{"compound": "ZnNi₂AuN", "space_group": "P4/mmm", "system": "same cell size and shape as MgNi₂AuN", "method": "DFT (r2SCAN)", "resistivity times mean free path, ρλ (in the basal plane) [10⁻¹⁶ Ω m²]": 15.99, "resistivity times mean free path, ρλ (along c) [10⁻¹⁶ Ω m²]": 9.688}
{"compound": "TiAl₂Si", "space_group": "I4/mmm", "method": "DFT (r2SCAN)", "resistivity times mean free path, ρλ (in the basal plane) [10⁻¹⁶ Ω m²]": 15.92, "resistivity times mean free path, ρλ (along c) [10⁻¹⁶ Ω m²]": 14.73}
{"compound": "body-centered cubic Nb", "system": "-1.5% strain applied along the [001] axis", "method": "vdW-DF2", "resistivity times mean free path, ρλ (in the basal plane) [10⁻¹⁶ Ω m²]": 4.144, "resistivity times mean free path, ρλ (along c) [10⁻¹⁶ Ω m²]": 4.079, "energy relative to the unstrained cell [meV/atom]": 1.904, "uniaxial stress, positive in tension [GPa]": -1.764}
{"compound": "Pt2CuAl", "space_group": "P4/mmm", "method": "r2SCAN+rVV10", "resistivity times mean free path, ρλ (in the basal plane) [10⁻¹⁶ Ω m²]": 23.75, "resistivity times mean free path, ρλ (along c) [10⁻¹⁶ Ω m²]": 15.39}
{"compound": "RuB", "space_group": "P-6m2", "method": "DFT (r2SCAN)", "resistivity times mean free path, ρλ (in the basal plane) [10⁻¹⁶ Ω m²]": 7.989, "resistivity times mean free path, ρλ (along c) [10⁻¹⁶ Ω m²]": 25.07}
{"compound": "CaN₂", "space_group": "I4/mmm", "method": "r2SCAN+D3(BJ)", "resistivity times mean free path, ρλ (in the basal plane) [10⁻¹⁶ Ω m²]": 13.55, "resistivity times mean free path, ρλ (along c) [10⁻¹⁶ Ω m²]": 6.404}